Co3MoGe4 in R3, no. 146 was studied in PET-OMat-S (machine-learned potential), where its conventional cell volume (hexagonal axes, Z = 3) equals 326.1 Å³. Within DFT-r2SCAN, Al4PtCo2Ir in R-3m, no. 166 is found to have a cell volume V (hexagonal axes) of 309.4 Å³, a number of formula units Z of 3 and a volume per atom of 12.89 Å³. Au2Cu3K in P6/mmm, no. 191 was studied in DFT-r2SCAN, where its unit cell volume equals 107.9 Å³ and its number of formula units Z equals 1. SrSnO3 in P21/c was studied in DFT-r2SCAN, where its cell volume V equals 279.2 Å³ and its number of atoms in the cell equals 20. Within r2SCAN+rVV10, wurtzite InSb in P63mc is found to have a volume of the unit cell of 138.6 Å³ and a number of atoms in the cell of 4. Al4AuCuCo4Ir2Mn4 in I-42m, no. 121 was studied in DFT-r2SCAN, where its cell volume equals 417.9 Å³ and its number of formula units Z equals 2. CsLiTeBr4Cl2 in C2 was studied in DFT-PBEsol, where its volume of the conventional unit cell equals 642.9 Å³ and its number of formula units Z equals 2. A15 V3Si was studied in PBE0, where its volume of the unit cell (8 atoms) equals 101.2 Å³.